Simulation summary

According to r²SCAN, orthorhombic Ba2GaSn3 (Pmm2) has a mean interband ε2 from 800 to 2500 nm of 20.

According to r²SCAN, YPt7Ge2 (I4/mmm) has a mean interband ε2 from 800 to 2500 nm of 31.

At the r²SCAN level, MnP-type ZrTe shows a mean interband ε2 from 800 to 2500 nm of 24.

At the r²SCAN level, tetragonal HfTaSi2As2 (P4mm) shows a mean interband ε2 from 800 to 2500 nm of 19.

At the r²SCAN level, monoclinic Pd2Cu3Ag2 (C2/m) shows a mean interband ε2 from 800 to 2500 nm of 25.

According to r²SCAN, ThCoBN (P4/nmm) has a mean interband ε2 from 800 to 2500 nm of 14.

According to r²SCAN, tetragonal V5W4Mn (P4/mmm) has a mean interband ε2 from 800 to 2500 nm of 43.

According to r²SCAN, tetragonal ordered Hf0.5Zr0.5PtCuIn (P-4m2) has a mean interband ε2 from 800 to 2500 nm of 20.